Simulation summary

* aluminium phosphate in No. 15: HSE06 calculated band-gap energy 7.5 eV; vs lab value: AlPO4 (phase not stated): optical gap = 8.1 eV
* Cs$_2$MgSnS$_4$ in No. 5: r2SCAN+rVV10 calculated band-gap energy 3.0 eV
* HfMoB$_4$ in No. 191: r2SCAN calculated band-gap energy 0.0 eV
* Ti$_2$RuOs in No. 225: r2SCAN calculated band-gap energy 0.0 eV
* BaHgO$_2$ in No. 194: HSE06 calculated band-gap energy 4.0 eV
* NiAl3 in P-6m2: PBE calculated band-gap energy 0.0 eV; vs lab value: NiAl3 (Pnma): band gap = 0 eV (metallic, no gap)
* InAl2P2As in P3m1: GW (G₀W₀@PBE) calculated band-gap energy 1.9 eV
* TlIn$_3$I$_2$Br$_2$ in No. 11: HSE06 calculated band-gap energy 1.7 eV
* cadmium indium selenide in No. 82, in the unit cell of CdGa$_2$Se$_4$: PBE0 calculated band-gap energy 2.4 eV; vs lab value: unstrained CdIn2Se4 (β, I-4): band gap = 1.3 eV (indirect, absorption edge)
* Fr$_2$NaLaCl$_6$ in No. 146: r2SCAN0 calculated band-gap energy 7.2 eV
* zincblende cadmium sulphide: HSE06@PBE calculated band-gap energy 2.0 eV; vs lab value: band gap = 2.4 eV (sphalerite)
* Cs$_2$SnTe$_3$ in No. 63: PBE calculated band-gap energy 0.0 eV
* Al$_2$AsP in No. 115, periodic 3/3 multilayer: r2SCAN calculated band-gap energy 1.7 eV
* tetragonal SZO: HSE06 calculated band-gap energy 5.2 eV
* LaYAl2O6 in R32: HSE06@PBE calculated band-gap energy 6.7 eV
* TlTaF$_6$ in No. 166: HSE06 calculated band-gap energy 6.2 eV